C5H5N9O6 (space group P-1)
functional: r2SCAN+rVV10
electron band mass: 5.60 m_e

Y2ZnTiO6 (space group R3, rhombohedral)
functional: r²SCAN
electron band mass: 4.60 m_e

Tl3(SeO4)F (space group P-43m, cubic)
functional: r²SCAN
electron band mass: 0.36 m_e

Ga2AsP (space group Pca2_1, orthorhombic), 2/2 SL
functional: r2SCAN+rVV10
electron band mass: 0.17 m_e

Si3GeC6 (space group Cm, monoclinic)
functional: r²SCAN
electron band mass: 0.35 m_e

LiBa2AgP2 (space group P-6m2, hexagonal)
functional: LDA
electron band mass: 0.42 m_e

Mg2CdZnS4 (space group P3m1, trigonal), (0001) plane strained biaxially by +1.2%
functional: r²SCAN
electron band mass: 0.24 m_e

Ca3SnHf2O9 (space group P4/mmm, tetragonal), pressure: 1.5 GPa
functional: GGA-PBEsol
electron band mass: 0.39 m_e

Rb4ClF3 (space group Cmmm, orthorhombic)
functional: r2SCAN+rVV10
electron band mass: 0.47 m_e

C16H12O5S (space group P-1, triclinic)
functional: r2SCAN+rVV10
electron band mass: 18.00 m_e

Ca2ScMoO6 (space group C2/m, monoclinic)
functional: r2SCAN+U
electron band mass: 1.10 m_e

Ba2HfO4 (space group Pbam, orthorhombic)
functional: r²SCAN
electron band mass: 0.59 m_e

Cs4TeHI (space group I4mm, tetragonal)
functional: rMGGAC
electron band mass: 0.48 m_e

Li6PO5I (space group F-43m, cubic)
functional: SOGGA
electron band mass: 0.52 m_e

Rb2MnCl4F2 (space group I4/mmm, tetragonal)
functional: r2SCAN+U+rVV10
electron band mass: 4.80 m_e

ZnCdC2N4 (space group R-3m, rhombohedral), 1/1 SL
functional: r²SCAN
electron band mass: 0.68 m_e